Task: estimate the DFT-r2SCAN result for LaNiIr (space group P$\bar{6}$m2).
Answer: unscreened plasma frequency 1.78 eV, RMS Fermi velocity 2.66 ×10⁵ m/s, interconnect figure of merit ρλ 52.4 ×10⁻¹⁶ Ω m², plasma frequency along the direction where it is lowest 1.63 eV, largest intraband plasma frequency 2.03 eV and product of bulk resistivity and mean free path (ρ$_{0λ}$) along the optimal axis 52.1 ×10⁻¹⁶ Ω m²

Q: What does r2SCAN+rVV10 give for the KMgF$_{3}$(100)/K$_{2}$HgO$_{2}$(001) interface?
A: The ideal work of separation (W$_{sep}$) is 1.34 J m⁻², the shortest nearest-neighbor distance across the interface is 2.12 Å and the dipole-induced potential shift at the interface is 2.99 eV.

Q: What does r2SCAN+D3(BJ) give for Hf$_{5}$S$_{6}$Te$_{4}$ (space group P3m1) (+2.25% biaxial strain in the (0001) plane, other dimensions held)?
A: The strain energy per atom is 9.732 meV/atom and the average of the two in-plane principal stresses (tension taken as positive) is 2.846 GPa.

Q: What does DFT-r2SCAN give for MoMnPt6 (space group P4/mmm)?
A: The calculated E$_{g}$ (with SOC) is 0.00 eV.

Task: estimate the DFT-r2SCAN result for URhSn (space group P$\bar{6}$2m).
Answer: E$_{form}$ -0.65 eV atom⁻¹

Q: What does DFT-r2SCAN give for Sc$_{2}$Ru$_{3}$Cu (space group R$\bar{3}$m)?
A: The site-projected magnetic moment of Sc is -0.10 μB and the site-projected magnetic moment of Ru is 0.39 μB.

Q: What does DFT-r2SCAN give for Ac$_{2}$Ag$_{2}$In (space group Cmmm)?
A: The unscreened plasma frequency is 3.55 eV, the RMS Fermi velocity is 4.99 ×10⁵ m/s, the interconnect figure of merit ρλ is 20.9 ×10⁻¹⁶ Ω m², the plasma frequency along the direction where it is lowest is 3.08 eV, the largest intraband plasma frequency is 4.06 eV and the product of bulk resistivity and mean free path (ρ$_{0λ}$) along the optimal axis is 16.9 ×10⁻¹⁶ Ω m².

Q: What does PBE0 give for the complex formed by germanium on the zirconium site and chlorine on the oxygen site in monoclinic ZrO$_{2}$?
A: The metastable (3+/2+) charge transition level above the VBM is 0.77 eV and the metastable (2+/1+) charge transition level above the VBM is 0.76 eV.